Calculated properties

PBE gives L12 LuAl3 (remark: doubtful) a unit cell volume of 74.34 Å³, a number of formula units Z of 1 and a volume per atom of 18.59 Å³.
r²SCAN predicts that NiNb2N4 (nickel niobium nitride) (space group C2/m, No. 12) has a unit cell volume (140 atoms) of 1681 Å³.
SevenNet-l3i5 (machine-learned potential) gives Ge3Si3N8 (space group R3) a unit cell volume (hexagonal axes, 42 atoms) of 447.4 Å³.
HSE06 gives ZnAlAsS (space group R3m) a unit cell volume (hexagonal axes) of 257.9 Å³ and a number of atoms in the cell of 12.
r²SCAN predicts that FeWN2 (iron tungsten nitride) (space group P63/mmc, No. 194) has a unit cell volume of 78.56 Å³ and a number of formula units Z of 2.
HSEsol gives NbP2 (niobium phosphide) (space group P6/mmm, No. 191) a unit cell volume of 42.45 Å³ and a number of formula units Z of 1.
r²SCAN gives KGa11O17 (space group P63/mmc) a unit cell volume (Z = 2) of 694.3 Å³.
r²SCAN+rVV10 predicts that NaLiCr2O7 (space group Cmcm) has a unit cell volume of 714.1 Å³, a number of formula units Z of 4 and a volume per atom of 16.23 Å³.
r²SCAN+rVV10 predicts that TlSmSe2 (thallium samarium selenide) (space group R-3m, No. 166) has a unit cell volume (hexagonal axes, 12 atoms) of 354.8 Å³ and a volume per atom of 29.57 Å³.
r²SCAN+rVV10 predicts that FrPrTe2 (space group R-3m) has a unit cell volume (hexagonal axes, 12 atoms) of 511.9 Å³.
r²SCAN+rVV10 predicts that intermetallic Fr2PtBi2 (space group Cmcm, No. 63) has a unit cell volume (Z = 4) of 832.4 Å³.
SCAN+rVV10 gives Ba2Cd3Ge (barium cadmium germanide) (space group R-3m, No. 166) a unit cell volume (hexagonal axes, 18 atoms) of 497.3 Å³.
r²SCAN gives RhAgCu2 (space group Pmm2) a unit cell volume (4 atoms) of 54.62 Å³.
PET-OMat-S (machine-learned potential) gives HfCuGa5 (space group P4/mmm) a unit cell volume (Z = 1) of 119.9 Å³ and a volume per atom of 17.13 Å³.
PBE predicts that PtPdSi (space group F-43m) has a unit cell volume of 207.2 Å³ and a number of formula units Z of 4.
LDA predicts that intermetallic Co4Cu (space group Immm, No. 71) has a unit cell volume of 101.8 Å³ and a number of formula units Z of 2.
HSE06 predicts that Rb2SnMg2Te4 (rubidium tin magnesium telluride) (space group C2/m, No. 12) has a unit cell volume (18 atoms) of 659.8 Å³ and a volume per atom of 36.66 Å³.
LDA gives intermetallic TaTiRu4Rh2 (space group P4/mmm, No. 123) a unit cell volume of 110.2 Å³ and a number of formula units Z of 1.
PET-OMAD-S+D3(BJ) (machine-learned potential) predicts that HgGaS2 (mercury gallium sulfide) (space group P-6m2, No. 187) has a unit cell volume (Z = 2) of 188.3 Å³.
r²SCAN gives Ti2N (space group P4/mmm) a unit cell volume (3 atoms) of 36.87 Å³.
r²SCAN+D4 predicts that C6H8Br4Hg2N2 (space group P-1) has a unit cell volume (Z = 1) of 339.6 Å³.
r²SCAN gives Ti5CuSb2 (titanium copper antimonide) (space group I4/mcm, No. 140) a unit cell volume (32 atoms) of 555.2 Å³.
r²SCAN gives HfVMoC2 (hafnium vanadium molybdenum carbide) (space group R3m, No. 160) a unit cell volume (hexagonal axes) of 180.6 Å³ and a number of atoms in the cell of 15.
r²SCAN gives Heusler Pd2HfAl a unit cell volume (Z = 4) of 260.8 Å³ and a volume per atom of 16.30 Å³.